{"compound": "La2Al7", "space_group": "P-3m1", "method": "DFT (r2SCAN)", "La 5d contribution to N(EF) in states per eV per La atom": 0.52, "La 4f contribution to N(EF) in states per eV per La atom": 0.096, "Al 3p contribution to N(EF) in states per eV per Al atom": 0.19}
{"compound": "α-FeSi2", "method": "DFT (r2SCAN)", "root-mean-square displacement of Fe along one axis at 0 K [angstrom]": 0.037, "root-mean-square displacement of Si along one axis at 0 K [angstrom]": 0.045}